Calculated properties

Formula, Symmetry, Method, Remark, Total magnetic moment per formula unit [μB]
FeCo5, #189, mBEEF, -, 11.38
eringaite (Ca3Sc2Si3O12), -, r2SCAN, -, 0.00
ReB, #51, PBE, -, 0.00
holmium orthoferrite (HoFeO3), -, r2SCAN+U, 4f moments left out, 0.00